Simulation summary

HSE06 run on WMo3Se4S4 (P3m1), (0001) surface, ending in S over W, S and Se, from the bulk band edges finished: surface electron affinity = 4.54 eV
HSE06 run on scheelite-type YVO4, (101) surface plane, film thickness 9.1 Å finished: surface electron affinity = 2.24 eV
HSE06 run on cation-ordered wurtzite Zn3WN4, (110) surface plane, terminated by Zn over N and Zn, from the bulk band edges finished: surface electron affinity = 2.26 eV
HSE06 run on AlSiP3 (Pnma), (001) surface, 9.1 Å film finished: surface electron affinity = 4.76 eV
HSE06 run on cubic perovskite LaCrO3, (110) surface plane, terminated by a half layer of O over LaCrO, from the bulk band edges finished: surface electron affinity = 2.62 eV
HSE06 run on Na2ZrGe2O7 (P-1), (1-10) surface plane, terminated by O over O, from the bulk band edges finished: surface electron affinity = 1.56 eV
SCAN run on rutile SnO2 (P42/mnm), (101) surface plane, film thickness 8.0 Å finished: surface electron affinity = 6.32 eV; vs observed: SnO2 (P42/mnm): surface electron affinity = 4.8 eV
r2SCAN run on CsVO2(SeO3) (P21), (001) surface plane, terminated by O over Se and Cs, from the bulk band edges finished: surface electron affinity = 3.09 eV
r2SCAN+rVV10 run on InGeS3 (C2/m), (20-1) surface plane, terminated by S over InS, from the bulk band edges finished: surface electron affinity = 4.83 eV
r2SCAN+D3(BJ)-ATM run on K3InBr4 (I4/mmm), (100) surface plane, film thickness 13.1 Å finished: surface electron affinity = 1.51 eV
r2SCAN+U run on CsBa2Cr2F11 (I4/mmm), (103) surface plane, terminated by a half layer of F over 2 F, from the bulk band edges finished: surface electron affinity = 2.37 eV
HSE06 run on BaSrMgAs2 (Cmc21), (100) surface, 4.5 Å film finished: surface electron affinity = 1.46 eV
HSE06 run on Cr4GeS8 (F-43m), (110) surface plane, terminated by S (out of CrS2) over CrS (out of CrS2) and Cr2GeS4, from the bulk band edges finished: surface electron affinity = 5.46 eV
vdW-DF run on monoclinic FeAsO4, (010) surface plane, film thickness 12.2 Å (remark: not the ground state) finished: surface electron affinity = 6.19 eV
r2SCAN run on CaAlSiN3 (P21), (001) surface plane, terminated by 2 N over AlSi, from the bulk band edges finished: surface electron affinity = 3.28 eV
HSE06 run on C14H14Cl2N4Zn (P21), (100) surface plane, terminated by H (out of CH2) over H (out of NH), H, a half layer of C, C, N (out of NH), Cl, CH (out of CH2) and CH3, from the bulk band edges finished: surface electron affinity = 1.03 eV
HSE06 run on YCu2O4 (C2/c), (111) surface plane, terminated by O over O and YO, from the bulk band edges finished: surface electron affinity = 4.43 eV
HISS run on CaCuBi (Pnma), (010) surface plane, film thickness 11.5 Å finished: surface electron affinity = 3.40 eV
r2SCAN+U run on La2MnVO6 (P21/c), (001) surface plane, terminated by 2 O over MnV, from the bulk band edges finished: surface electron affinity = 3.78 eV
r2SCAN+D3(BJ) run on InAl3PAs3 (P3m1), (11-20) surface, 8.1 Å film finished: surface electron affinity = 3.68 eV
N12 run on RaCa2Sb2 (P-3m1), (11-20) surface plane, film thickness 10.3 Å finished: surface electron affinity = 2.30 eV
TASK run on CuAlSe2 (P42/m), (101) surface plane, film thickness 16.7 Å finished: surface electron affinity = 2.85 eV
HSE06 run on Mn3Sb4(N2H4)2(OH)2S8 (P-1), (010) surface plane, terminated by Mn over HS, from the bulk band edges finished: surface electron affinity = 3.63 eV
r2SCAN run on Ba2P6O17 (P21), (10-1) surface plane, terminated by O (out of BaO) over a half layer of O, a half layer of O, P, O, Ba (out of BaO) and O, from the bulk band edges finished: surface electron affinity = 2.90 eV